Simulation summary

## Ag2MgSnS4 (P-42m)
r²SCAN results
lattice thermal conductivity in its best direction at 300 K by the Boltzmann equation in r2SCAN: 1.22 W/(m K)

## Ca₂Pt₃O₈ (R-3m), temperature: 300
r²SCAN results
lattice thermal conductivity in its best direction at 300 K by the Boltzmann equation in r2SCAN: 32.24 W/(m K)
mean lattice thermal conductivity with one isotope of each element at 300 K by the Boltzmann equation in r2SCAN: 27.13 W/(m K)
share of the heat-carrying phonons' scattering that is by four-phonon collisions at 300 K by the Boltzmann equation in r2SCAN: 2.8 %
free path beyond which half of the heat is carried at 300 K by the Boltzmann equation in r2SCAN: 117.1 nm
lattice thermal conductivity along a at 300 K by the Boltzmann equation in r2SCAN: 32.24 W/(m K)
lattice thermal conductivity along b at 300 K by the Boltzmann equation in r2SCAN: 32.24 W/(m K)